Calculated properties

When rhombohedral BiAlO$_{3}$ is calculated with r²SCAN+U, the unit cell volume (hexagonal axes) is 333.9 Å³ and the number of formula units Z is 6.

We ran SevenNet-l3i5 (machine-learned potential) on InAlP2 (space group P-4m2) and found that its cell volume is 94.34 Å³ and its number of atoms in the cell is 4.

We ran r²SCAN+rVV10 on BeAl$_{2}$S$_{4}$ (space group I$\bar{4}$2m, tetragonal) and found that its unit cell volume (Z = 2) is 265.9 Å³.

We ran DFT (r2SCAN) on NaCuTiTeSe$_{2}$ (space group P2$_{1}$/m, monoclinic) and found that its volume of the conventional unit cell is 267.7 Å³ and its number of atoms in the cell is 12.

We ran DFT (LDA) on diamond cubic Si (space group Fd-3m) and found that its volume of the unit cell (8 atoms) is 158.9 Å³ and its volume per atom is 19.86 Å³.

We ran EAM (force field) on TiFe$_{2}$Co$_{2}$Au (space group Imm2, orthorhombic) and found that its cell volume V (Z = 2) is 158.5 Å³ and its volume per atom is 13.21 Å³.

We ran r²SCAN+rVV10 on Cu$_{2}$HgSiSTe$_{2}$Se (space group Cm, monoclinic) and found that its unit cell volume (Z = 2) is 384.3 Å³.

We ran r²SCAN+rVV10 on CuAl$_{2}$(SeO$_{3}$)$_{4}$ (space group P2$_{1}$/c, monoclinic) and found that its unit cell volume (Z = 4) is 990.3 Å³.

When BeZn2Se2Te (space group P3m1) is calculated with DFT (PBEsol), the cell volume V is 133.2 Å³ and the number of atoms in the cell is 6.

We ran PET-OMAD-S (machine-learned potential) on InGa$_{2}$SbAs$_{2}$ (space group Imm2, orthorhombic) and found that its volume of the conventional unit cell (Z = 2) is 316.7 Å³.

When YSc$_{2}$Te$_{3}$ (space group P$\bar{3}$m1, trigonal) is calculated with MACE-MPA-0 (machine-learned potential), the cell volume V (Z = 1) is 161.3 Å³.

When BaLa$_{2}$Cu$_{2}$O$_{6}$ (space group I4/mmm, tetragonal) is calculated with DFT (r2SCAN), the cell volume (Z = 2) is 308.0 Å³.